Simulation summary

At the r2SCAN+rVV10 level, amorphous Si78Zr22 oxynitride with 76% N (remark: a learned potential made the glass) shows an isochoric specific heat capacity from harmonic phonons at 500 K of 0.772 kJ/(kg K) and an isochoric specific heat capacity from harmonic phonons at 600 K of 0.822 kJ/(kg K).

At the r²SCAN level, TiV14W in Cmmm shows a Ti 3d partial density of states at the Fermi level per eV per Ti atom of 1.00, a V 3d partial density of states at the Fermi level per eV per V atom of 1.25 and a W 5d partial density of states at the Fermi level per eV per W atom of 0.47.

According to PBEsol, AgCdIrH6 in F-43m, #216 has a bulk modulus B of 84 GPa.

At the r²SCAN level, Ba5Er2Al2ZrO13 in P6_3/mmc, #194 shows a valence-band hole effective mass within the ab plane of 2.3 m0 and a hole effective mass along [001] of 12 m0.

According to r2SCAN+rVV10, RbKLiI3 in C2/m, #12 has a mean atoms-in-molecules (AIM) basin volume for Rb of 29.9 Å³, a mean atoms-in-molecules (AIM) basin volume for K of 23.3 Å³, a mean atoms-in-molecules (AIM) basin volume for Li of 4.8 Å³ and a mean atoms-in-molecules (AIM) basin volume for I of 59.4 Å³.

According to HSE06+D3(BJ), ZrPtSe2Te2 in P3m1, #156 (uniaxially strained by +1.5% along [11-20]) has a N(E) within ~0.2 eV of E_F of 0.162 states/eV per atom, a total energy per atom referenced to zero strain of 1.846 meV atom⁻¹ and a tension-positive uniaxial stress of 1.650 GPa.

At the r²SCAN level, Cs4Na4Po3Te in I4mm, #107 shows a ΔH_f of -1.14 eV/atom.

According to r²SCAN, GdNiGe in Pnma, #62 has a magnetization M of 0.00 μB/atom.

According to HSE06, Y substituting for La (site 4 of 4) in Ba3La4O9 in R3, #146 (1/8 substitution) has a computed largest spacing between adjacent energy levels near the Fermi level of 4.431 eV and a computed electronic gap between occupied and empty levels of 4.431 eV.

According to r2SCAN+rVV10, MgBi2 in I4/mmm, #139 has a DOS at the Fermi level of 0.42 per eV per atom.

According to HSE06, Ca3Ge2N2 in P21/m has a computed energy band gap of 0.00 eV.

According to r²SCAN, Fe3InSn2 in P6/mmm, #191 (at 8 GPa) has a magnetization M of 0.00 μB/atom.

According to r2SCAN+rVV10, CaLaRh in P3m1, #156 has an interband imaginary permittivity ε″ at 0.5 eV of 80, an interband imaginary permittivity ε″ at 0.75 eV of 46, an interband imaginary permittivity ε″ at 1 eV of 28, an interband imaginary permittivity ε″ at 1.25 eV of 21, an interband imaginary permittivity ε″ at 1.5 eV of 19 and an interband imaginary permittivity ε″ at 2 eV of 15.

At the r2SCAN+rVV10 level, C13H9ClOS in P2_1, #4 shows a size of the S NMR quadrupolar coupling C_Q of 26.0 MHz, a highest S NQR frequency of 13.2 MHz, an electric field gradient (EFG) V_zz at chlorine nuclei of 34.3 ×10²¹ V/m², a η_Q(Cl) of 0.13, a size of the Cl NMR quadrupolar coupling C_Q of 67.7 MHz and a highest Cl NQR frequency of 33.9 MHz.

At the r²SCAN level, Ta2CrRh in P4/mmm, #123 shows a ρλ product along the least favorable axis of 12.9 ×10⁻¹⁶ Ω m².

According to r2SCAN shifted to the HSE06 gap, La6Ga11NbO28 in C2 has an absorption threshold for vertical transitions at α = 1 μm⁻¹ of 5.09 eV, a computed onset energy in excess of the band gap E_g of 0.05 eV, an absorption threshold for vertical transitions at α = 10 μm⁻¹ of 5.26 eV, an absorption coefficient at 589 nm from direct transitions of 0.00 per μm and an ideal solar cell efficiency for a 0.5 μm thick absorber with direct absorption only of 0.0 %.

At the r²SCAN level, Ir4Zn3Ga in I4/mmm, #139 shows a mean net atomic charge of Ir from Bader analysis of -0.69 e, a mean net atomic charge of Zn from Bader analysis of 0.63 e and a mean net atomic charge of Ga from Bader analysis of 0.87 e.

At the r²SCAN level, Ca2NiIrN2 in Pmmm, #47 shows an intraband plasma frequency of 4.96 eV, an rms electron group velocity at E_F of 6.21 ×10⁵ m/s, an electrical resistivity times electron MFP of 13.3 ×10⁻¹⁶ Ω m², a min. plasma freq. of 0.94 eV, a maximum Drude plasma frequency of 6.74 eV and a resistivity × MFP along the best axis of 8.96 ×10⁻¹⁶ Ω m².

According to PET-OMat-S (machine-learned potential), AuGeAs2 in C2/m, #12 ((010) plane strained biaxially by +1.5%) has a cell volume per atom of 21.1 Å³ per atom.

According to r2SCAN+U+rVV10, K2CrCl6 in Fm-3m has a d_NN(Cr–Cl) of 2.29 Å and a d_NN(K–Cl) of 3.39 Å.

At the r²SCAN level, ZnSnSe in P3m1, #156 shows a min. optical phonon freq. at Γ (imag. as negative) of 38.75 cm^-1.

At the r2SCAN+SOC level, the Ta7Nb (100) surface in I4/mmm, #139 (11.6 Å thick) (remark: doubtful: it includes the strain energy of another functional's geometry) shows an E_surf of 2.54 J m-2.

According to r²SCAN, interstitial He in CaPd3O4 in Pm-3n has a change in total magnetic moment of the cell on adding one He atom of 0.00 Bohr magnetons.

According to r²SCAN, the ThCr2Si2-type ScCo2Si2 (001) surface has an adsorption energy of intact CH4 (r²SCAN) of -0.12 eV.